[r²SCAN+D3] orthorhombic Y-123 (remark: in its own antiferromagnetic order): total magnetization per formula unit = 0.00 μ_B
[r2SCAN meta-GGA] Sr2IrO5 (Pna21): total magnetization per formula unit = 0.00 μ_B